DFT results

With r2SCANh, we obtain for Cs2RbHf3Ge3SbO16 [Pc] a net moment of 0.00 μB/formula unit.
Calculations on Hf<sub>4</sub>NS [P6<sub>3</sub>/mmc] with r2SCAN yield a net moment of 0.00 μB/formula unit.
Calculations on RbCeHgSe<sub>3</sub> [Cmcm] with r2SCAN+rVV10 yield a net moment of 0.00 μB/formula unit.
With HSE06+SOC, we obtain for Gd<sub>3</sub>Te<sub>2</sub>Se [P-3m1] (remark: not the ground state) a net moment of 21.48 μB/formula unit.